Computed values

Q: What does r2SCAN+rVV10 give for Ga2BiP (space group #122)?
A: The unit cell volume (16 atoms) is 400.0 Å³.

Task: estimate the r2SCAN+D3(BJ) result for LaCu2Zn2 (space group #139).
Answer: unit cell volume 176.9 Å³ and number of atoms in the cell 10

Q: What does DFT (r2SCAN) give for Ba2TiSnO6 (space group P4/mmm)?
A: The unit cell volume (Z = 1) is 134.3 Å³.

Task: estimate the DFT (LDA) result for BN (space group #42).
Answer: unit cell volume 70.70 Å³ and number of formula units Z 4

Task: estimate the vdW-DF2 result for La3HfSc2Ga6 (space group Cmmm).
Answer: unit cell volume 582.4 Å³ and number of atoms in the cell 24

Task: estimate the SOGGA result for AgCuCdGeSe2S2 (space group #5).
Answer: unit cell volume (Z = 2) 353.4 Å³ and volume per atom 22.09 Å³

Task: estimate the DFT (LDA) result for Pb3Bi2S6 (space group Cmcm).
Answer: unit cell volume 1083 Å³ and number of formula units Z 4

Q: What does BEEF-vdW give for Au2AgPd2Sn (space group #115)?
A: The unit cell volume (6 atoms) is 129.0 Å³ and the volume per atom is 21.51 Å³.

Q: What does hybrid DFT (HSE06) give for Ag2ZnSiSTe3 (space group Cm)?
A: The unit cell volume is 442.4 Å³, the number of atoms in the cell is 16 and the volume per atom is 27.65 Å³.

Q: What does r2SCAN+rVV10 give for Rb3AgS2 (space group #167)?
A: The unit cell volume (hexagonal axes) is 1259 Å³ and the number of formula units Z is 6.

Q: What does DFT (r2SCAN) give for HfGeO4 (space group #141)?
A: The unit cell volume is 278.4 Å³ and the number of formula units Z is 4.

Task: estimate the PET-OMat-S (machine-learned potential) result for Ti2W2Ru6CoNi5 (space group #121).
Answer: unit cell volume (32 atoms) 418.2 Å³ and volume per atom 13.07 Å³